Computed values

[r2SCAN] shandite-type Pd₃Tl₂S₂, (0001) face: E_vac − E_F = 4.57 eV
[r2SCAN] Ca₃NbO₆ [P2₁/c], (102̄) face, top layer half a layer of Ca, then O: E_vac − E_F = 4.32 eV
[LDA] Pd₃Se₄ [C2/m], (011) face: E_vac − E_F = 5.37 eV
[r2SCAN] SmNbB₄ [P6/mmm], (101̄2) face: E_vac − E_F = 3.49 eV
[r2SCAN] LaNi4Sn [Cmmm], (010) surface, ending in LaSn over Ni: E_vac − E_F = 3.34 eV
[r2SCAN] Y2B5 [P21/c], (111) surface, ending in 2 B over 3 Y: E_vac − E_F = 2.72 eV
[r2SCAN] WMoO4 [P-1], (011) surface: E_vac − E_F = 4.51 eV
[PBEsol] HfTi3C2N2 [R3m], (11-20) surface, 7.7 Å film: E_vac − E_F = 3.50 eV
[r2SCAN] LaPdIn₂ [Cmcm], (001) face, top layer half a layer of In, then In: E_vac − E_F = 4.25 eV
[r2SCAN] Zr₅Sn₃Si [P6₃/mcm], (0001) face, top layer ZrSi (out of Zr₂Si), then Zr₃Sn₃: E_vac − E_F = 3.56 eV
[PBEsol] TbPd2Sn, (110) film, about 10 Å thick: E_vac − E_F = 3.27 eV
[PBEsol] NiCuSb2 [P-3m1], (10-10) surface, 14.0 Å film: E_vac − E_F = 4.53 eV